First-principles data

- Mg4PtCu2 (R-3m): r2SCAN reflectance at 450 nm 68 %, reflectance at 550 nm 72 %, reflectance at 633 nm 72 %, reflectance at 650 nm 71 %
- MgRh$_{2}$PtB (P4/mmm): r2SCAN reflectance at 450 nm 62 %, reflectance at 550 nm 60 %, reflectance at 633 nm 60 %, reflectance at 650 nm 61 %